DFT results

According to r2SCAN, L21 Cu2TiIn (remark: without LO-TO splitting) has a highest optical phonon frequency at Γ of 221 cm⁻¹.

At the r2SCAN level, monoclinic AuSiAs (C2, monoclinic) (remark: without LO-TO splitting) shows a highest optical phonon frequency at Γ of 433 cm⁻¹.

At the SevenNet-l3i5 (machine-learned potential) level, trigonal Ga3AlSbAs3 (P3m1, trigonal) (remark: without LO-TO splitting) shows a highest optical phonon frequency at Γ of 310 cm⁻¹.

According to HSE06, tetragonal MgPt2Al (I4/mmm, tetragonal) (remark: without LO-TO splitting) has a highest optical phonon frequency at Γ of 352 cm⁻¹.

According to HISS, tetragonal PdPt3Zn4 (P4/mmm, tetragonal) (remark: without LO-TO splitting) has a highest optical phonon frequency at Γ of 216 cm⁻¹.

At the rVV10 level, SnO (Pmn21) (+1% biaxial strain in the (001) plane) (remark: without LO-TO splitting) shows a highest optical phonon frequency at Γ of 462 cm⁻¹.

According to PBEsol, tetragonal CdPd5As (P4/mmm, tetragonal) (remark: without LO-TO splitting) has a highest optical phonon frequency at Γ of 241 cm⁻¹.

According to HSE06, Mg2Hg5S7 (R3m) (+3% shear strain between [0001] and [1-100]) (remark: without LO-TO splitting) has a highest optical phonon frequency at Γ of 380 cm⁻¹.